r2SCAN predicts that BaAu$_{4}$Si$_{2}$ (Cmmm, orthorhombic) has a unit cell volume (14 atoms) of 285.7 Å³.
LDA predicts that Ga5P2As3 (I-4m2) has a volume of the conventional unit cell of 421.3 Å³ and a number of formula units Z of 2.
r2SCAN predicts that ScYIr$_{4}$ (F-43m, cubic) has a unit cell volume (Z = 4) of 413.8 Å³ and a volume per atom of 17.24 Å³.
PBEsol gives Al$_{5}$N$_{2}$P$_{2}$As (I-4m2, tetragonal) a cell volume V (Z = 2) of 322.2 Å³ and a volume per atom of 16.11 Å³.
r2SCAN predicts that HfZr7Au8In4 (Amm2) has a cell volume (40 atoms) of 811.2 Å³.
CHGNet 0.3.0 (machine-learned potential) gives Ti5CN4 (Immm) a cell volume of 194.0 Å³, a number of atoms in the cell of 20 and a volume per atom of 9.702 Å³.
HSE06 predicts that AgCuZnSiTe$_{4}$ (I-4, tetragonal) has a unit cell volume of 455.2 Å³ and a number of formula units Z of 2.
MS-PBEl gives IrO2 (Pa-3) a unit-cell volume of 117.9 Å³ and a number of atoms in the cell of 12.
r2SCAN gives Ga$_{7}$P$_{2}$As$_{3}$Sb$_{2}$ (R3m, rhombohedral) a cell volume V (hexagonal axes, Z = 3) of 995.2 Å³.
AM05 gives Pt$_{2}$AuZn$_{3}$ (P4/mmm, tetragonal) a volume of the unit cell of 86.41 Å³, a number of formula units Z of 1 and a volume per atom of 14.40 Å³.
LDA predicts that PbFI (P4/nmm) has a unit-cell volume of 148.3 Å³ and a number of formula units Z of 2.
r2SCAN+U gives V3(P2O7)2 (P21/c) a cell volume V of 496.9 Å³ and a number of formula units Z of 2.
PBEsol predicts that Ca$_{3}$PN$_{3}$ (P4/mmm, tetragonal) has a conventional cell volume (7 atoms) of 104.2 Å³.
optB88-vdW gives zirconium tin carbide MAX phase a conventional cell volume (Z = 2) of 145.0 Å³.
HSE06 gives Li$_{5}$Cu$_{3}$Re$_{8}$O$_{32}$ (P3, trigonal) a cell volume (48 atoms) of 1799 Å³ and a volume per atom of 37.47 Å³.
PBEsol predicts that Pd$_{2}$Bi$_{2}$TeSe (P2$_{1}$, monoclinic) has a unit cell volume (12 atoms) of 279.9 Å³.